Computed values

orthorhombic Au₃Mn [Pmmn] by r²SCAN → net magnetization 1.1 μ_B/atom
triclinic CuFe₄Na₃O₈ [P1] by r²SCAN → net magnetization 0.0 μ_B/atom
trigonal CaCeO₆U [P3m1] by GGA-PBEsol → net magnetization 0.0 μ_B/atom
trigonal LiMnNaO₂ [P3m1] by r²SCAN → net magnetization 0.0 μ_B/atom
LiMg2TcN4 [Pna21] by r²SCAN → net magnetization 0.0 μ_B/atom
rhombohedral AlCo₃NiSi₃ [R3] by r²SCAN → net magnetization 0.0 μ_B/atom
tetragonal CeNPRu [P4/nmm] by r²SCAN → net magnetization 0.0 μ_B/atom
orthorhombic La₂O₂S₃Sn [Cmc2₁] by r²SCAN → net magnetization 0.0 μ_B/atom
Hf3GeN [Cmcm] by r²SCAN → net magnetization 0.0 μ_B/atom
cubic SiV [F4̄3m] by r²SCAN → net magnetization 0.5 μ_B/atom
cubic F₆Rb₂YbZn [Fm3̄m] by r²SCAN → net magnetization 0.0 μ_B/atom
Mg2TaN3 [C2/m] by r²SCAN → net magnetization 0.0 μ_B/atom
hexagonal B₂Ni₃Sc [P6/mmm] by GGA-PBE → net magnetization 0.0 μ_B/atom
rhombohedral F₆FeRh [R3̄] by r2SCAN+U → net magnetization 0.6 μ_B/atom
cubic Ag₃AsO₄ (silver arsenate) [P4̄3n] by r²SCAN → net magnetization 0.0 μ_B/atom
tetragonal NTeTh [I4/mmm] by r2SCAN+rVV10 → net magnetization 0.0 μ_B/atom
KLaNb4O12 [Pm] by r²SCAN → net magnetization 0.0 μ_B/atom
In3Se2Cl5 [R3] by r2SCAN+rVV10 → net magnetization 0.0 μ_B/atom
monoclinic Cs₂NbSe₆Ti [Cm] by r2SCAN+rVV10 → net magnetization 0.0 μ_B/atom
Lu2ThS [R-3m] by r²SCAN → net magnetization 0.0 μ_B/atom
orthorhombic Cs₂PtSb₂ [Cmcm] by HSEsol → net magnetization 0.1 μ_B/atom
trigonal NaBCNH₃ [P3̄m1] by HSE06 → net magnetization 0.0 μ_B/atom
LaBe2Ga2 [I4/mmm] by GGA-PBEsol → net magnetization 0.0 μ_B/atom
tetragonal O₇SnTa₂ [I4̄m2] by r2SCAN+rVV10 → net magnetization 0.0 μ_B/atom